HSE12 gives SrCaMg4Zn2Sn2 (No. 38) a volume of the unit cell (20 atoms) of 510.1 Å³.
DFT (LDA) predicts that Rb2Na2SeTe (No. 99) has a volume of the unit cell of 189.9 Å³ and a number of formula units Z of 1.
SevenNet-l3i5+D3(BJ) (machine-learned potential) predicts that ZnO (No. 186) has a volume of the unit cell of 97.14 Å³, a number of formula units Z of 4 and a volume per atom of 12.14 Å³.
rVV10 gives Sn3TaTeSe7 (No. 6) a volume of the unit cell of 330.7 Å³ and a number of formula units Z of 1.
BEEF-vdW predicts that La2MoWN6 (No. 6) (remark: doubtful: this method may have relaxed the cell to another structure than the given one) has a volume of the unit cell of 137.6 Å³ and a number of atoms in the cell of 10.
DFT-PBE predicts that Mn2FeTe3 (R32) has a volume of the unit cell (hexagonal axes) of 758.7 Å³, a number of formula units Z of 6 and a volume per atom of 21.08 Å³.
SevenNet-l3i5 (machine-learned potential) predicts that CaPbSn2O6 (Amm2) has a volume of the unit cell of 273.3 Å³, a number of formula units Z of 2 and a volume per atom of 13.66 Å³.
DFT-PBEsol gives CaCrF4 (No. 140) a volume of the unit cell (Z = 4) of 308.4 Å³.
DFT-PBEsol predicts that YGa3 (Pm-3m) has a volume of the unit cell (4 atoms) of 74.38 Å³.
DFT (LDA) gives InGaAsSb (R3m) a volume of the unit cell (hexagonal axes) of 332.6 Å³, a number of formula units Z of 3 and a volume per atom of 27.72 Å³.
SevenNet-0 (machine-learned potential) gives Li2SnGeSe3S (Cm) a volume of the unit cell (16 atoms) of 394.1 Å³ and a volume per atom of 24.63 Å³.
DFT-PBEsol gives W3MoO12 (No. 25) a volume of the unit cell (16 atoms) of 222.4 Å³.